Calculated properties

derived from HSE06, and from the study of a defect (r2SCAN, against HSE06's band edges) gives B on C's site in CuSCN in P63mc a distance of the dopant's acceptor level from the nearer band edge of 0.85 eV.